formula; symmetry; system; functional; remark; result
MgCdSTe; P3m1; -0.5% uniaxial strain along [0001]; HSEsol; -; lowest zone-centre optic mode frequency (negative when imaginary) 39.80 cm-1
Zn4SSeTe2; Cm; -3% uniaxial strain along [010]; PET-OMat-S (machine-learned potential); -; lowest zone-centre optic mode frequency (negative when imaginary) 36.31 cm-1
Zn2BeCdS4; P3m1, no. 156; -; PBEsol; -; "lowest zone-centre optic mode frequency (negative when imaginary) 43.19 cm-1; relative permittivity εr (electronic contribution, averaged over directions) 5.966; static refractive index n(0) averaged over directions 2.442"
GaIn4AsP4; Imm2, no. 44; -; PET-OMat-S (machine-learned potential); -; "lowest zone-centre optic mode frequency (negative when imaginary) 48.55 cm-1; average κL at room temperature 20.36 W/m·K; κl,avg (300 K, no isotope scattering) 20.49 W/m·K"
ordered In0.75Ga0.25; Pm-3m, no. 221; constrained to the Mg3Ga lattice; r2SCAN; -; lowest zone-centre optic mode frequency (negative when imaginary) 71.43 cm-1
Mg2RuSc2; I4/mmm, no. 139; -; PET-OMat-S (machine-learned potential); -; lowest zone-centre optic mode frequency (negative when imaginary) 116.1 cm-1
argon (Ar); P6_3/mmc, no. 194; at 3 GPa; rVV10; doubtful: two programs disagree under rVV10; lowest zone-centre optic mode frequency (negative when imaginary) 65.48 cm-1
LaSnSbSe6; P312; -; MACE-MPA-0 (machine-learned potential); -; lowest zone-centre optic mode frequency (negative when imaginary) 28.27 cm-1
Al2AgLiSe4; I-42m, no. 121; -; PBEsol; -; "lowest zone-centre optic mode frequency (negative when imaginary) 53.74 cm-1; relative permittivity εr (electronic contribution, averaged over directions) 6.083; static refractive index n(0) averaged over directions 2.466; double refraction (ne − no) 0.016"
BaClBr; R-3m, no. 166; -; HSE06; -; lowest zone-centre optic mode frequency (negative when imaginary) 45.97 cm-1
RuLaBa2O6; R-3, no. 148; ε_[11-20] = +1%, uniaxial; PBEsol; not the ground state; lowest zone-centre optic mode frequency (negative when imaginary) 38.94 cm-1
GaAl4P4Bi; R3m, no. 160; -; PBEsol; -; lowest zone-centre optic mode frequency (negative when imaginary) 31.49 cm-1
Ba6Se3TeS2; C2/m, no. 12; -; r2SCAN; -; "lowest zone-centre optic mode frequency (negative when imaginary) 49.53 cm-1; relative permittivity εr (electronic contribution, averaged over directions) 4.752; static refractive index n(0) averaged over directions 2.180"
Pt3Si2; R-3m, no. 166; -; HSE06; -; lowest zone-centre optic mode frequency (negative when imaginary) -110.5 cm-1
InCd2AgS4; I-42m, no. 121; at 1.5 GPa; HSE06; -; lowest zone-centre optic mode frequency (negative when imaginary) 44.69 cm-1
Bi3AsSe3Te3; R3m, no. 160; -; PET-MAD-S 1.6+D3(BJ) (machine-learned potential); -; lowest zone-centre optic mode frequency (negative when imaginary) 16.73 cm-1